Simulation summary

r2SCAN run on La6IrCu (space group Amm2, no. 38) finished: net magnetic moment = 1.33 μB/formula unit
r2SCAN run on Ag6Au7 (space group R-3m, no. 166) finished: net magnetic moment = 0.00 μB/formula unit